DFT results

| formula | symmetry | theory | result |
|---|---|---|---|
| V2Cu5O6 | P1, no. 1 | PBE+U | unit-cell volume 143.1 Å³; number of atoms in the cell 13 |
| Hf3SiO8 | Immm | optB88-vdW | unit-cell volume (24 atoms) 271.4 Å³ |
| HgPtSe3 | R-3, no. 148 | r²SCAN+rVV10 | volume of the conventional unit cell (hexagonal axes) 689.7 Å³; number of formula units Z 6 |
| Ti3Cr2C2N3 | I4mm | DFT-r2SCAN | unit cell volume (20 atoms) 190.1 Å³ |
| LaY3Zn3Ga | R3m, no. 160 | DFT-r2SCAN | cell volume V (hexagonal axes) 568.6 Å³; number of atoms in the cell 24 |
| HfTi2VO8 | Cm, no. 8 | SevenNet-0+D3(BJ) (machine-learned potential) | conventional cell volume (24 atoms) 303.0 Å³ |
| GaAl2InO6 | R3, no. 146 | DFT-r2SCAN | volume of the conventional unit cell (hexagonal axes) 293.4 Å³; number of atoms in the cell 30 |
| KBaGeO3F | P-6m2, no. 187 | LAK | unit-cell volume (7 atoms) 150.7 Å³; volume per atom 21.53 Å³ |
| GaAl3N4 | P-43m, no. 215 | DFT (LDA) | volume of the conventional unit cell (8 atoms) 83.38 Å³; volume per atom 10.42 Å³ |
| NdAgS2 | R-3m, no. 166 | r²SCAN+rVV10 | unit cell volume (hexagonal axes, 12 atoms) 267.6 Å³; volume per atom 22.30 Å³ |
| stishovite (silica) | - | WC | cell volume V (6 atoms) 47.50 Å³ |
| Rb2K2ZnP2 | R-3m, no. 166 | LAK | cell volume (hexagonal axes, 21 atoms) 764.2 Å³ |